Simulation summary

| Compound | Theory | Remark | Result |
|---|---|---|---|
| interface between a-Dy0.7Y0.3O1.5 and 3C-SiC | r2SCAN with hybrid band edges | a learned potential made the glass; this method failed its lab check; 4f levels left out | conduction band offset (CBO, barrier for electrons) 2.645 eV; valence band offset (VBO, barrier for holes) 0.539 eV |
| Rh2Si/Si (001) Schottky junction, with Mg segregation | r2SCAN with HSE06 band edges | this method failed its lab check | ΦBn 0.64 eV; ΦBp 0.48 eV |
| GdSi on GaAs(110) | r2SCAN with HSE06 band edges | this method failed a lab check: a barrier's change between two contacts on one III–V crystal; this method failed a lab check: a barrier's change between two nitrides or other such compounds on Si or Ge; 4f levels left out | ΦBn 0.326 eV; ΦBp 0.899 eV |
| film of CuS2 (110) on Na2Te (110) | r2SCAN+rVV10 with HSE06 band edges | this method failed a lab check: a barrier's change between two metals on one substrate | ΦBn 1.45 eV; ΦBp 1.27 eV |
| film of Na (110) on Cu2SiSe3 (010) | r2SCAN+rVV10 with HSE06 band edges | this method failed a lab check: a barrier's change between two metals on one substrate | ΦBn 0.155 eV; ΦBp 1.26 eV |
| P6/mmm LaCu2(10-11) on Cmcm InPO4(011) | r2SCAN+rVV10 with HSE06 band edges | this method failed a lab check: a barrier's change between two metals on one substrate | ΦBn 1.02 eV; ΦBp 3.51 eV |
| Zn (0001) deposited on baddeleyite-type ZrO2 (001) | r2SCAN+rVV10 with HSE06 band edges | - | ΦBn 0.762 eV |
| Ti5Ge3 on Si(110) | r2SCAN with HSE06 band edges | - | ΦBn 0.314 eV; ΦBp 0.805 eV |